compound  symmetry  case  theory  electronic specific heat coefficient [mJ/(mol K²)]
orthorhombic Ni3Rh2  Immm  -1.5% isotropic strain within the (100) plane  PBEsol+DMFT  34.190